Computed values

monoclinic cadmium phosphide CdP4 in #14 by PBE+D3 -> conventional cell volume (Z = 2) 200.5 Å³
rhombohedral zinc chloride ZnCl2 in #166 by r2SCAN+rVV10 -> conventional cell volume (hexagonal axes) 188.5 Å³, number of atoms in the cell 9
YTa2B6 in P6/mmm by r²SCAN -> conventional cell volume (Z = 1) 88.92 Å³
monoclinic lithium vanadium chloride LiVCl3 in #12 by r2SCAN+U -> conventional cell volume (Z = 4) 424.4 Å³
Sn2PtSe3S3 in P1 by rVV10 -> conventional cell volume 217.3 Å³, number of atoms in the cell 9
RbCaI3 in R3c by r2SCAN+rVV10 -> conventional cell volume (hexagonal axes, Z = 6) 1314 Å³, volume per atom 43.79 Å³
monoclinic InGaAl4N2P4 in #8 by PBEsol+D3(BJ) -> conventional cell volume (24 atoms) 408.2 Å³
orthorhombic scandium germanide Sc5Ge4 in #62 by GGA-PBEsol -> conventional cell volume (36 atoms) 688.0 Å³